r2SCAN+rVV10 predicts that C2H13NO12Se2U (P-1) has a shear modulus of 12.5 GPa, a Young's modulus of 32.3 GPa, a Poisson ratio of 0.30, a density of 3.37 g/cm³, a hydrostatic bulk modulus of 24.6 GPa and a universal anisotropy index of 1.8.
r²SCAN predicts that Ni2Ir (C2/m) has a shear modulus of 103 GPa, a Young's modulus of 271 GPa, a Poisson ratio of 0.32, a density of 14.3 g/cm³, a hydrostatic bulk modulus of 245 GPa and a universal anisotropy index of 0.33.
r²SCAN gives ZnFeY3 (C2/m) a shear modulus of 19.1 GPa, a Young's modulus of 51.0 GPa, a Poisson ratio of 0.33, a density of 5.14 g/cm³, a hydrostatic bulk modulus of 51.0 GPa and a universal anisotropy index of 0.93.
r²SCAN predicts that Mo6CsTe7 (R-3) has a shear modulus of 10 GPa and a Young's modulus of 27 GPa.
r²SCAN gives Zn2La8Si (C2/m) a shear modulus of 12.7 GPa, a Young's modulus of 33.9 GPa, a Poisson ratio of 0.34, a density of 6.25 g/cm³, a hydrostatic bulk modulus of 34.3 GPa and a universal anisotropy index of 1.6.
r²SCAN gives Zn2Ir3Si (P-3m1) a shear modulus of 105 GPa and a Young's modulus of 278 GPa.
r²SCAN predicts that ZrLa2N3 (P-3m1) has a shear modulus of 94 GPa and a Young's modulus of 237 GPa.
r²SCAN gives RhRuYSi2 (I-4m2) a shear modulus of 100 GPa, a Young's modulus of 250 GPa, a Poisson ratio of 0.25, a density of 7.07 g/cm³, a hydrostatic bulk modulus of 164 GPa and a universal anisotropy index of 0.15.